First-principles data

Task: estimate the DFT (PBEsol) result for nickel indium lead germanide (Ni₁₀In₆PbGe₁₀) (#38).
Answer: E_f -0.23 eV per atom

Q: What does HSE06 hybrid DFT give for LiB6C (Amm2)?
A: The E_f is -0.19 eV per atom.

Q: What does r2SCAN meta-GGA give for cubic perovskite yttrium monoaluminate?
A: The E_f is -3.53 eV per atom.
In experiments on YAlO3 (perovskite, Pnma), the formation enthalpy is -1813.4 kJ/mol (298 K).

Task: estimate the r2SCAN meta-GGA result for the Ag-Au-Cd compound AgAuCd₂ (#225).
Answer: E_f -0.16 eV per atom

Q: What does r2SCAN+U give for CuNi9O10 (P-1)?
A: The E_f is -1.17 eV per atom.

Task: estimate the r2SCAN+U result for a random alloy of Sr2V0.25Ru0.75O4 (I4/mmm) (remark: One of its two starts of the spins gave no result, and may have been far lower, so its energies are only upper limits).
Answer: E_f -2.58 eV per atom

Q: What does DFT-LDA give for SnZr₄C₂Sb (#187) (remark: doubtful: it includes the strain energy of another functional's geometry)?
A: The E_f is -0.88 eV per atom.

Task: estimate the r2SCAN meta-GGA result for YRhCdSi (Cmcm) (no spin).
Answer: E_f -0.82 eV per atom

Q: What does HSEsol give for ZnCu₂Sr₂O₂S₂ (#139)?
A: The E_f is -1.65 eV per atom.

Q: What does optB86b-vdW give for Al₃ScAsS₃ (#71) (remark: doubtful: it includes the strain energy of another functional's geometry)?
A: The E_f is -0.88 eV per atom.

Task: estimate the r2SCAN+rVV10 result for the Fr-Zn-Bi compound Fr₄ZnBi₂ (#20).
Answer: E_f -0.47 eV per atom

Q: What does r2SCAN meta-GGA give for zirconium gallium carbide (Zr₄GaC₂) (#63)?
A: The E_f is -0.82 eV per atom.

Q: What does r2SCAN meta-GGA give for the Ca-Zn-Ga compound Ca₂ZnGa₃ (#69)?
A: The E_f is -0.53 eV per atom.

Task: estimate the r2SCAN meta-GGA result for silver gold fluoride (AgAuF) (#156).
Answer: E_f -0.70 eV per atom

Task: estimate the SCAN+rVV10 result for ZrMgK₂Se₃S (#12) (C2/m-ordered, unlike-pair fraction 50%) (remark: doubtful: it includes the strain energy of another functional's geometry).
Answer: E_f -1.57 eV per atom

Q: What does SCAN give for chalcopyrite copper thiogallate?
A: The E_f is -0.70 eV per atom.